HfZrO4 (space group Pmmn) by PET-OMAD-S+D3(BJ) (machine-learned potential) -> unit cell volume (12 atoms) 129.1 Å³, volume per atom 10.76 Å³
Nb₄Se₅STe₂ (space group #1) by rVV10 -> unit cell volume 288.1 Å³, number of formula units Z 1
rock-salt yttrium monosulphide (space group #225) by AM05 -> unit cell volume 162.8 Å³, number of atoms in the cell 8
Hf₂TiPd₄As₄ (space group #6) by DFT-r2SCAN -> unit cell volume (Z = 1) 193.6 Å³
SrPtSn (space group #62) by DFT-r2SCAN -> unit cell volume 292.7 Å³, number of formula units Z 4
orthorhombic BWO (space group #29) by DFT-r2SCAN -> unit cell volume 499.7 Å³, number of formula units Z 4
HgSe (space group C2) by r²SCAN+D3(BJ) -> unit cell volume (12 atoms) 317.2 Å³
TaSi₂C₃ (space group #36) by PET-OMat-S (machine-learned potential) -> unit cell volume (24 atoms) 274.7 Å³
YScSi (space group #139) by DFT-PBEsol -> unit cell volume 264.8 Å³, number of atoms in the cell 12
WNiSi (space group #62) by DFT-r2SCAN -> unit cell volume 150.4 Å³, number of formula units Z 4, volume per atom 12.53 Å³
phosphoryl nitride (space group #33) by DFT-HSE06 -> unit cell volume (Z = 4) 152.2 Å³
Sc₃SiCP₂N (space group #6) by DFT-PBEsol -> unit cell volume (Z = 1) 122.7 Å³